Task: estimate the r²SCAN result for ScRh4CuIn2 in #123.
Answer: density of states at the Fermi level 0.40 per eV per atom

Q: What does GGA-PBEsol give for AlInGa4P4Sb2 in #1 (remark: doubtful: it relaxed to a cell whose proportions differ from the given one's by over 8%)?
A: The empirically estimated Vickers hardness is 5.978 GPa, the polycrystalline longitudinal sound velocity is 5.125 km s⁻¹, the transverse sound velocity vt of the polycrystalline aggregate is 2.922 km s⁻¹ and the Debye characteristic temperature from elastic data is 337.5 K.